First-principles data

| crystal | symmetry | functional | remark | result |
|---|---|---|---|---|
| B6N5P | R3 | PET-OMat-S (machine-learned potential) | - | volume of the conventional unit cell (hexagonal axes, 36 atoms) 247.9 Å³; volume per atom 6.886 Å³ |
| β-diniobium nitride | - | N12 | - | volume of the conventional unit cell (Z = 3) 118.2 Å³ |
| aragonite-type lead carbonate | - | PBE | - | volume of the conventional unit cell (20 atoms) 281.9 Å³ |
| HfW3C2N2 | C2/m | PET-OMat-S (machine-learned potential) | - | volume of the conventional unit cell 175.8 Å³; number of atoms in the cell 16 |
| zinc-blende aluminum arsenide | F-43m | r²SCAN | - | volume of the conventional unit cell 183.0 Å³; number of atoms in the cell 8 |
| In2BiSbS4 | P2/m | r²SCAN+SOC | - | volume of the conventional unit cell (8 atoms) 195.5 Å³; volume per atom 24.44 Å³ |
| NaCl-type neptunium monosulfide | - | HSE06 | doubtful: the cells may be in different spin or electronic states, so their differences needn't come from the stated change | volume of the conventional unit cell (Z = 4) 170.6 Å³; volume per atom 21.32 Å³ |
| SnPbAs2 | R3m | LDA | - | volume of the conventional unit cell (hexagonal axes) 291.2 Å³; number of atoms in the cell 12; volume per atom 24.26 Å³ |